Compound & Symmetry & Functional & Result \\
\hline
monoclinic Mn3Ge2O10 & C2/m & DFT-r2SCAN & cell volume 735.0 Å³; number of formula units Z 4 \\
monoclinic V6LiO7 & C2/m & DFT-r2SCAN & unit-cell volume 264.9 Å³; number of formula units Z 2; volume per atom 9.460 Å³ \\
orthorhombic Ir2Si & Pnma & PET-OMat-S (machine-learned potential) & volume of the conventional unit cell (Z = 4) 165.1 Å³; volume per atom 13.76 Å³ \\
TaCr2 & Fd-3m & DFT-r2SCAN & volume of the unit cell (24 atoms) 327.6 Å³ \\
cubic SnOs2Ti & Fm-3m & DFT-PBEsol & unit-cell volume 245.7 Å³; number of formula units Z 4 \\
tetragonal PtTiZr & P4/nmm & DFT-r2SCAN & volume of the conventional unit cell (6 atoms) 107.8 Å³ \\
monoclinic Hf3W4Si5 & Cm & DFT-PBE & cell volume (24 atoms) 402.8 Å³ \\
cubic Be4Se3S & P-43m & DFT-r2SCAN & unit cell volume 132.2 Å³; number of formula units Z 1; volume per atom 16.52 Å³ \\